Calculated properties

compound  space group  method  remark  result
amorphous Bi50Ti50 oxide  -  r2SCAN+rVV10  a learned potential made the glass; this method failed its lab check; its conductivities tend to be low  Allen-Feldman thermal conductivity at 100 K 0.342 W m⁻¹ K⁻¹; Allen-Feldman thermal conductivity at 150 K 0.483 W m⁻¹ K⁻¹; Allen-Feldman thermal conductivity at 200 K 0.587 W m⁻¹ K⁻¹; Allen-Feldman thermal conductivity at 250 K 0.662 W m⁻¹ K⁻¹; Allen-Feldman thermal conductivity at 400 K 0.783 W m⁻¹ K⁻¹; Allen-Feldman thermal conductivity at 500 K 0.820 W m⁻¹ K⁻¹
Mg2HgZn2Se5  I-4m2  hybrid DFT (HSE06)  -  theoretical E$_g$ 1.88 eV
VK$_2$O$_2$S  Cmcm  r2SCAN+rVV10  the magnetic order is undecided  maximum on-site magnetic moment 0.86 μ_B; μ_0M_s 0.11 T; energetic preference for ferromagnetism over the lowest-lying alternative ordering 0.0 meV per magnetic atom
Au$_2$Mg$_9$Ba  I4$_1$/amd  DFT (r2SCAN)  -  width of the hyperbolic region 0.00 eV; average imaginary part of the interband relative permittivity (800–2500 nm) 55